r2SCAN+rVV10 predicts that GeNiRh (space group Pnma) has a width of the energy window where the principal components of Re ε differ in sign of 0.00 eV, a C* of 4, a L* of 75, an a* value of 4, a b* color value (+ yellow, − blue) of 1 and a minimum ħω_p over polarizations of 2.37 eV.